DFT results

formula  space group  theory  absorptive part ε2 of the interband dielectric function averaged from 800 to 2500 nm
Nb5VRu6  Immm  r2SCAN meta-GGA  45